Computed values

compound	space group	theory	remark	formation energy [eV/atom]
In4SnGeS2	I-4	WC	doubtful: it includes the strain energy of another functional's geometry	-0.19